r²SCAN+U gives Ca₃CmTi₄O₁₂ [#6] a sizes of spin moments (with spin-orbit coupling, Cm) of 6.21 μB, a sizes of spin moments (with spin-orbit coupling, Ti) of 0.19 μB and a net spin moment (with spin-orbit coupling) of 5.83 μB per formula unit.

DFT-r2SCAN gives MgPt7Ge2Bi2 [I4/mmm] a states at the Fermi level per eV per atom of its element (Pt 5d) of 0.37, a states at the Fermi level per eV per atom of its element (Ge 4s) of 0.056, a states at the Fermi level per eV per atom of its element (Ge 4p) of 0.36, a states at the Fermi level per eV per atom of its element (Bi 6s) of 0.052 and a states at the Fermi level per eV per atom of its element (Bi 6p) of 0.43.